DFT results

formula & symmetry & system & functional & remark & result \\
\hline
ZnPt$_2$Ge$_2$ & P-3m1, #164 & 6 GPa & HSE03 & - & D(E) averaged from about 0.2 eV below to about 0.2 eV above E$_F$ 0.251 states/eV per atom \\
SnInPt$_2$ & P4/mmm, #123 & - & LAK & - & D(E) averaged from about 0.2 eV below to about 0.2 eV above E$_F$ 0.318 states/eV per atom; avg. Fermi velocity v$_F$ 8.985 10⁵ m/s \\
GaIn$_2$Te$_3$ & I4/mmm, #139 & - & DFT (r2SCAN) & - & D(E) averaged from about 0.2 eV below to about 0.2 eV above E$_F$ 0.430 states/eV per atom \\
MgPd2Ag6 & C2/m & (100) surface, 11.5 Å film & DFT (PBEsol) & doubtful & D(E) averaged from about 0.2 eV below to about 0.2 eV above E$_F$ 0.336 states/eV per atom \\
Cu$_4$KAs$_3$ & P4/mmm, #123 & - & DFT (r2SCAN) & - & D(E) averaged from about 0.2 eV below to about 0.2 eV above E$_F$ 0.493 states/eV per atom \\
Al$_4$CoRu$_3$(100) surface & I4/mmm, #139 & film 6.2 angstroms in thickness & r²SCAN+rVV10 & - & D(E) averaged from about 0.2 eV below to about 0.2 eV above E$_F$ 0.509 states/eV per atom; spin polarisation near the Fermi level -13.85 %; largest local magnetic moment (spin contribution) 1.709 μB \\
TaTlCsCl$_6$ & P3m1, #156 & -1.5% (0001) biaxial strain & DFT (PBEsol) & - & D(E) averaged from about 0.2 eV below to about 0.2 eV above E$_F$ 0.957 states/eV per atom; strain energy 1.709 meV atom⁻¹; average in-plane stress (tensile positive) -0.672 GPa \\
Cu$_2$CaSiP & I4mm, #107 & - & optB88-vdW & - & D(E) averaged from about 0.2 eV below to about 0.2 eV above E$_F$ 0.209 states/eV per atom \\